Formula	Symmetry	Theory	Result
MnFe5	No. 65	r²SCAN	unit cell volume 147.5 Å³; number of atoms in the cell 12
SrCa(CO3)2	R-3	r²SCAN	unit cell volume (hexagonal axes, 30 atoms) 397.8 Å³; volume per atom 13.26 Å³
HfRhSn	No. 189	r²SCAN	cell volume (Z = 3) 167.7 Å³; volume per atom 18.63 Å³
V6NiSb	No. 200	r²SCAN	unit cell volume 110.3 Å³; number of atoms in the cell 8
CsNbB2O6	No. 31	vdW-DF2	unit cell volume (20 atoms) 309.0 Å³; volume per atom 15.45 Å³
Li2HfZnIn2	No. 107	r2SCAN+SOC	cell volume 430.9 Å³; number of formula units Z 4; volume per atom 17.95 Å³
Pt3CuB	R-3m	r²SCAN	unit cell volume (hexagonal axes) 414.9 Å³; number of formula units Z 6
Os2O2BrCl3	C2	r2SCAN+D3(BJ)	unit-cell volume (16 atoms) 306.1 Å³
MgLaY	Cmcm	PET-MAD-S 1.6 (machine-learned potential)	conventional cell volume (Z = 4) 375.8 Å³
titanium(IV) oxide	No. 15	LDA	cell volume (Z = 8) 565.0 Å³
Al2C	P63/mmc	GGA-PBEsol	unit cell volume (Z = 2) 78.35 Å³; volume per atom 13.06 Å³
Ca3HgF8	No. 221	GGA-PBEsol	cell volume (Z = 1) 163.1 Å³
CuSbTeSe	No. 36	HSE	cell volume (16 atoms) 455.5 Å³; volume per atom 28.47 Å³
Sr2PdPtN2	No. 47	r²SCAN	unit cell volume 112.8 Å³; number of atoms in the cell 6
PbSnTe2	P4/mmm	rev-vdW-DF2	cell volume (4 atoms) 139.2 Å³; volume per atom 34.81 Å³
Sr2IrCu	No. 160	r²SCAN	conventional cell volume (hexagonal axes) 374.1 Å³; number of atoms in the cell 12
Cd3Zn2S2Se3	No. 160	Stillinger-Weber (force field)	unit-cell volume (hexagonal axes, 30 atoms) 729.7 Å³
RbLaOs2O7	P4/mmm	r²SCAN	unit cell volume 161.0 Å³; number of atoms in the cell 11; volume per atom 14.64 Å³
CaCdAsI	No. 25	WC	unit-cell volume (4 atoms) 148.7 Å³; volume per atom 37.17 Å³
Hf2TaIr	No. 123	HSE	unit-cell volume 74.60 Å³; number of atoms in the cell 4
Zr2AlIn	No. 139	HSE	cell volume (8 atoms) 164.2 Å³
SrPt2SnSb	P21/m	r²SCAN	cell volume 231.2 Å³; number of atoms in the cell 10; volume per atom 23.12 Å³
Nb2C	Pnma	MACE-MPA-0 (machine-learned potential)	cell volume (Z = 4) 168.0 Å³; volume per atom 14.00 Å³
Ta3Ti2W3	No. 71	HSE	unit cell volume 269.6 Å³; number of atoms in the cell 16; volume per atom 16.85 Å³
LuAu2	I4/mmm	PET-OMat (a learned potential that was trained on PBE), at its own relaxed structure and not DFT's	unit cell volume (Z = 2) 120.4 Å³; volume per atom 20.07 Å³
MoFe2Al	No. 139	r²SCAN	unit cell volume (8 atoms) 103.5 Å³
Cs2WCl4I2	No. 139	r²SCAN	volume of the unit cell (Z = 2) 630.1 Å³
In2AlAs3	No. 186	PET-OMat-S (machine-learned potential)	volume of the unit cell 330.0 Å³; number of formula units Z 2
Ba2YFe3O7	No. 12	PBE+U	conventional cell volume (52 atoms) 745.2 Å³
NbPd2Al3	No. 123	GGA-PBEsol	unit cell volume 89.04 Å³; number of atoms in the cell 6
titanium orthosilicate	No. 12	GGA-PBEsol	cell volume 239.4 Å³; number of atoms in the cell 24
RbTlZn2P2	P-3m1	PET-OMat-S (machine-learned potential)	conventional cell volume (6 atoms) 154.0 Å³